We ran DFT-r2SCAN on MoNb4O13 (P1, no. 1) and found that its volume of the unit cell (Z = 1) is 218.3 Å³.
We ran r2SCAN+rVV10 on CsOTl (C2/m, no. 12) and found that its volume of the unit cell is 329.2 Å³ and its number of atoms in the cell is 12.
When Al12C3N8 (R3m) is calculated with DFT-r2SCAN, the volume of the conventional unit cell (hexagonal axes, 69 atoms) is 742.4 Å³.
When O6ReSr2Zn (P2_1/c, no. 14) is calculated with DFT-r2SCAN, the unit-cell volume is 248.4 Å³ and the number of formula units Z is 2.